Q: What does r2SCAN give for Ni8Al2P (space group Immm)?
A: The resistivity times mean free path along worst axis is 21.5 ×10⁻¹⁶ Ω m².

Task: estimate the r²SCAN+rVV10 result for VCuCs₂S₄ (space group Fddd).
Answer: elastic constant (C44) 2.2 GPa, elastic constant (C55) 1.8 GPa and elastic constant (C66) 22.0 GPa

Q: What does r2SCAN give for Zn₂MgSr₂Ba₅ (space group P4/mbm)?
A: The formation energy is -0.08 eV per atom.

Q: What does HSE06 give for AgCu2PS4 (space group Pmn21)?
A: The volume is 18.8 Å³ per atom.